Simulation summary

Q: What does a fit to the RPA's screening (on r2SCAN's bands) give for In7SbSi8O28 [C2]?
A: The inverse range of the screening is 1.39 Å⁻¹.

Q: What does a fit to the RPA's screening (on r2SCAN's bands) give for orthorhombic NaNbO3 [P2_12_12_1, orthorhombic]?
A: The inverse range of the screening is 1.36 Å⁻¹.

Q: What does a fit to the RPA's screening (on r2SCAN's bands) give for WTe3O12 [P-1]?
A: The inverse range of the screening is 1.40 Å⁻¹.

Task: estimate the a fit to the RPA's screening (on r2SCAN's bands) result for ilmenite-type MgGeO3 [R-3, rhombohedral].
Answer: inverse range of the screening 1.47 Å⁻¹

Q: What does a fit to the RPA's screening (on r2SCAN's bands) give for orthorhombic MgHg2Se3 [Cmc2_1, orthorhombic]?
A: The inverse range of the screening is 1.15 Å⁻¹.

Q: What does a fit to the RPA's screening (on r2SCAN's bands) give for orthorhombic CsNdZnTe3 [Cmcm, orthorhombic]?
A: The inverse range of the screening is 1.12 Å⁻¹.

Task: estimate the a fit to the RPA's screening (on r2SCAN's bands) result for cubic GaSCl [P2_13, cubic].
Answer: inverse range of the screening 1.22 Å⁻¹

Q: What does a fit to the RPA's screening (on r2SCAN's bands) give for orthorhombic ordered In0.5Ga0.5N [Pmc2_1, orthorhombic]?
A: The inverse range of the screening is 1.37 Å⁻¹.

Task: estimate the a fit to the RPA's screening (on r2SCAN's bands) result for orthorhombic Ba2Si5N8 [Pmn2_1, orthorhombic].
Answer: inverse range of the screening 1.40 Å⁻¹

Task: estimate the a fit to the RPA's screening (on r2SCAN's bands) result for ThSn6Ru4Te6 [R-3].
Answer: inverse range of the screening 1.30 Å⁻¹

Q: What does a fit to the RPA's screening (on r2SCAN's bands) give for hexagonal AlNb3O6 [P6_322, hexagonal]?
A: The inverse range of the screening is 1.42 Å⁻¹.

Q: What does a fit to the RPA's screening (on r2SCAN's bands) give for chalcopyrite CdSnP2 [I-42d, tetragonal]?
A: The inverse range of the screening is 1.19 Å⁻¹.